formula & symmetry & system & method & remark & result & observed \\
\hline
Ca4AsNTe & Cmcm & 300 K & r2SCAN+rVV10 & - & median velocity of phonons carrying heat along the best-conducting direction 2.3 km s⁻¹; median relaxation time τ of the heat carriers in the direction of maximum thermal conductivity 3.7 ps & - \\
PdP2O6 & C2/c & palladium vacancy, under the most favorable growth conditions for the defect & r2SCAN with HSE06 band edges & The perfect crystal gains by a distortion that a defect or a carrier set off in another calculation, so it is probably unstable at 0 K, and these numbers are for the undistorted form & formation energy (charge 0, Fermi level at VBM) 4.37 eV; formation energy (charge -1, Fermi level at VBM) 4.70 eV; formation energy (charge -2, Fermi level at VBM) 6.60 eV & - \\
non-crystalline Si–Ba–Ti–B–O (26.1 at.% Si, 3.5 at.% Ba, 3.1 at.% Ti, 2.1 at.% B and 65.2 at.% O) & - & - & r2SCAN with HSE06's shift & a learned potential made the glass & computed band gap energy by the Tauc method 4.80 eV; index of refraction (n) for 633 nm light 1.539 & - \\
B2 ZrRu & Pm-3m & - & BLYP & - & length of lattice vector a 3.313 Å & a = 3.25 Å (CsCl type) \\
amorphous Si72H28 at 2.238 g/cm³ & - & - & r2SCAN with HSE06's shift & a learned potential made the glass; this method failed a lab check: refractive index & index of refraction (n) for 633 nm light 3.846 & - \\
Ag2ZnGeTe4 & I-4 & - & r2SCAN+rVV10 & - & frequency of the highest phonon mode 224 cm-1; highest LO phonon frequency at Γ 223 cm-1; DOS-weighted average phonon frequency ω_av 115 cm-1; Debye characteristic temperature from the first moment of the phonon spectrum 220 K; widest phononic band gap 29 cm-1; ZPE 21.3 meV atom⁻¹ & - \\
YScCo2Al & Imm2 & - & DFT (r2SCAN) & - & shear modulus of elasticity 34.3 GPa; tensile modulus 91.8 GPa; lateral contraction ratio ν 0.34; D_calc 5.32 g cm⁻³; bulk modulus B 91.7 GPa; universal anisotropy index A^U 0.58 & - \\
FrMnInF6 & Imma & - & r2SCAN+U & - & V/N 18.4 Å3/atom & - \\
Mg2PbSiAs4 & I-4 & - & hybrid DFT (HSE06) & - & ΔH_f -0.32 eV atom⁻¹ & - \\
NaLa6OsI12 & R-3 & - & r2SCAN+rVV10 & - & absolute value of the spin moment μ_S at the Os site (SOC included) 0.14 Bohr magnetons & - \\
caesium-I & - & - & revTPSS & from a calculation that gave no moduli & elastic stiffness c44 1.4 GPa; elastic stiffness c66 1.4 GPa & C44 = 1.48 GPa (bcc, single crystal, 78 K) \\
SbAsSe3 & Pnma & - & r2SCAN and r2SCAN+rVV10 & - & static relative permittivity 88.3 & - \\